Task: estimate the r2SCAN+rVV10 result for sulvanite-type TaCu3Se4.
Answer: volume of the conventional unit cell 177.0 Å³ and number of atoms in the cell 8

Q: What does PET-OMAD-S+D3(BJ) (machine-learned potential) give for AuCuC8N6 [Cm, #8] (remark: doubtful: it relaxed to a cell whose proportions differ from the given one's by over 8%)?
A: The volume of the conventional unit cell is 446.3 Å³, the number of atoms in the cell is 32 and the volume per atom is 13.95 Å³.

Task: estimate the rigid-ion Morse (force field) result for Zr3GeO8 [Pmmm].
Answer: volume of the conventional unit cell 144.4 Å³, number of atoms in the cell 12 and volume per atom 12.03 Å³

Q: What does MACE-MPA-0 (machine-learned potential) give for Ru3ScZr2 [Immm, #71]?
A: The volume of the conventional unit cell is 211.1 Å³ and the number of formula units Z is 2.

Task: estimate the DFT (r2SCAN) result for Pd2LaF8 [C2/m, #12].
Answer: volume of the conventional unit cell (22 atoms) 327.4 Å³ and volume per atom 14.88 Å³

Q: What does MACE-MPA-0 (machine-learned potential) give for AlCo2Si2 [P-3m1, #164]?
A: The volume of the conventional unit cell (5 atoms) is 62.07 Å³.

Q: What does PET-OMat-S (machine-learned potential) give for Rb2Pt3Se4 [Fmmm]?
A: The volume of the conventional unit cell (36 atoms) is 1055 Å³.

Task: estimate the DFT (PBE) result for NbTaO5 [Pmm2, #25].
Answer: volume of the conventional unit cell 179.0 Å³, number of formula units Z 2 and volume per atom 12.79 Å³

Q: What does WC give for ZnRu2La2 [Immm, #71]?
A: The volume of the conventional unit cell is 209.1 Å³ and the number of formula units Z is 2.

Task: estimate the DFT (PBEsol) result for Hg2La [P6/mmm, #191].
Answer: volume of the conventional unit cell (3 atoms) 75.89 Å³

Task: estimate the r2SCAN0 result for stannite SnZnAg2S4.
Answer: volume of the conventional unit cell (16 atoms) 365.4 Å³

Q: What does DFT (r2SCAN) give for CoGdC [P42/mmc, #131]?
A: The volume of the conventional unit cell (Z = 2) is 93.96 Å³ and the volume per atom is 15.66 Å³.

Task: estimate the SevenNet-l3i5 (machine-learned potential) result for GaNi3 [Pm-3m, #221].
Answer: volume of the conventional unit cell 45.73 Å³ and number of formula units Z 1

Q: What does DFT (r2SCAN) give for Tl5Th3 [Cmcm, #63]?
A: The volume of the conventional unit cell is 911.7 Å³ and the number of formula units Z is 4.

Task: estimate the DFT (PBEsol) result for SnLi8O6 [R-3, #148].
Answer: volume of the conventional unit cell (hexagonal axes, 45 atoms) 393.9 Å³

Task: estimate the r2SCAN-L result for zircon-type VYO4.
Answer: volume of the conventional unit cell 320.3 Å³ and number of atoms in the cell 24

Task: estimate the DFT (PBE) result for NbTaN2 [Imm2, #44].
Answer: volume of the conventional unit cell 87.27 Å³ and number of formula units Z 2

Q: What does r2SCAN+SOC give for Ga2AuTi [P4/mmm, #123]?
A: The volume of the conventional unit cell (4 atoms) is 63.29 Å³.

Q: What does r2SCAN+rVV10 give for BiSi2O4 [C2, #5]?
A: The volume of the conventional unit cell is 2422 Å³ and the number of formula units Z is 20.

Q: What does DFT (r2SCAN) give for ordered Ba0.8Sr0.2Zn [P4/mmm, #123]?
A: The volume of the conventional unit cell is 329.4 Å³ and the number of atoms in the cell is 10.

Task: estimate the DFT (LDA) result for In2CdSeTe3 [P1, #1].
Answer: volume of the conventional unit cell (Z = 1) 223.3 Å³

Q: What does PET-MAD-S 1.6 (machine-learned potential) give for K4Ag2SbBi [Amm2]?
A: The volume of the conventional unit cell is 559.0 Å³ and the number of formula units Z is 2.

Q: What does DFT (PBEsol) give for FeMn [P-3m1, #164]?
A: The volume of the conventional unit cell (6 atoms) is 61.01 Å³.

Task: estimate the DFT (PBE) result for Zn2MgO3 [Cm, #8].
Answer: volume of the conventional unit cell 295.5 Å³, number of atoms in the cell 24 and volume per atom 12.31 Å³

Q: What does DFT (LDA) give for Pt2Se3Te [P3m1, #156]?
A: The volume of the conventional unit cell is 125.0 Å³ and the number of formula units Z is 1.

Task: estimate the MACE-MPA-0 (machine-learned potential) result for hexagonal YAlO3 [P63/mmc].
Answer: volume of the conventional unit cell 120.7 Å³ and number of formula units Z 2

Q: What does PET-OMAD-S (machine-learned potential) give for NiP2 [P21/c, #14]?
A: The volume of the conventional unit cell is 163.5 Å³ and the number of atoms in the cell is 12.

Task: estimate the PBE+D3(BJ) result for ordered HfSe1.5Te0.5 [P3m1, #156].
Answer: volume of the conventional unit cell 152.5 Å³ and number of atoms in the cell 6

Q: What does r2SCAN+U give for MnNaBrCl2 [Cmcm, #63]?
A: The volume of the conventional unit cell (20 atoms) is 464.4 Å³.

Task: estimate the DFT (PBEsol) result for YNi2Cu [R-3m].
Answer: volume of the conventional unit cell (hexagonal axes) 186.7 Å³, number of formula units Z 3 and volume per atom 15.56 Å³

Q: What does DFT (PBEsol) give for Zr4Ca3SrN8 [C2/m, #12]?
A: The volume of the conventional unit cell (32 atoms) is 422.2 Å³.

Task: estimate the DFT (r2SCAN) result for GaSrO [P63/mmc, #194].
Answer: volume of the conventional unit cell 235.6 Å³ and number of atoms in the cell 12